Calculated properties

Compound & Symmetry & System & Theory & Atomic volume [Å³/atom] \\
\hline
PtInSi & R3̄m & - & r²SCAN & 18.8 \\
ordered K₀.₅Na₀.₅PdS₂ & P2₁/m & - & r2SCAN+rVV10 & 20.9 \\
RhPtCu₂ & P4/mmm & - & r²SCAN & 13.1 \\
Li₃Ba₂Mg & P6₃/mmc & - & DFT-LDA & 30.6 \\
ordered Si₀.₅Ge₁.₅N₂O & P1 & - & GGA-PBE & 13.7 \\
TiMo2 & I4/mmm & - & GGA-PBE & 15.9 \\
KMn₂FeS₄ & P2/c & - & r²SCAN & 25.7 \\
RbInO2 & P63/mmc & - & r2SCAN+rVV10 & 15.3 \\
Si₆C₈N₃F₁₅ & P3 & - & r2SCAN+rVV10 & 12.4 \\
Hg2CdSe2Cl2 & P1 & no spin & GGA-PBE & 30.3 \\
B₃NP₂ & Imm2 & - & PET-OMat-S (machine-learned potential) & 9.7 \\
P₂NH₃S₂ & P1 & - & PBE+D3 & 15.9 \\
InAu₇O₄ & C2/m & - & GGA-PBEsol & 18.0 \\
AlBN2 & P3m1 & -0.75% uniaxial strain along [1-100] & GGA-PBE & 8.3 \\
YRh₂Pb & Fm3̄m & - & GGA-PBEsol & 18.3 \\
ordered In₀.₅Al₀.₅P & P3m1 & under biaxial strain of -3% in the (0001) plane & GFN1-xTB (tight binding) & 22.8 \\